r²SCAN gives triclinic La2 Sc2 Y5 (P1̄) a crystal binding energy relative to isolated atoms of 3.97 eV atom⁻¹ and a D_calc of 4.61 g cm⁻³.
r²SCAN gives monoclinic Ba5 Ca2 (C2/c) a crystal binding energy relative to isolated atoms of 2.04 eV atom⁻¹ and a D_calc of 3.07 g cm⁻³.